According to SevenNet-l3i5 (machine-learned potential), NaSbO3 (space group Pm-3m) has a unit cell volume (Z = 1) of 62.09 Å³.

According to r2SCAN+rVV10, 3R-niobium disulphide has a unit cell volume (hexagonal axes, Z = 3) of 177.6 Å³.

At the DFT (r2SCAN) level, Hf$_2$Mn$_3$Ir (space group R-3m) shows a unit cell volume (hexagonal axes, 18 atoms) of 286.7 Å³.

According to r2SCAN+rVV10, CdSnTe2 (space group P4mm) has a unit cell volume of 131.8 Å³ and a number of atoms in the cell of 4.

At the MACE-MPA-0 (machine-learned potential) level, CaBe$_2$As$_2$ (space group P-3m1) shows a unit cell volume (5 atoms) of 90.49 Å³.

At the r2SCAN+rVV10 level, MnSnO$_4$ (space group Pbcn) shows a unit cell volume (Z = 4) of 250.1 Å³.

At the BEEF-vdW level, PdRh$_4$Pt$_3$Ag$_4$ (space group Cm) shows a unit cell volume of 385.2 Å³, a number of atoms in the cell of 24 and a volume per atom of 16.05 Å³.

At the PET-OMat-S (machine-learned potential) level, La2PdNiSn2 (space group P-6m2) (remark: doubtful: it relaxed to a cell whose proportions differ from the given one's by over 8%) shows a unit cell volume of 149.9 Å³ and a number of atoms in the cell of 6.